## Ir₇Ni [Fm3̄m], dilute Cu dopant
r2SCAN results
heat of solution of Cu: 0.32 eV
heat of solution of Cu at saturation: 0.32 eV
change of volume by one atom of Cu: -2.0 Å³
excess of the heat at saturation over that from the element: 0.00 eV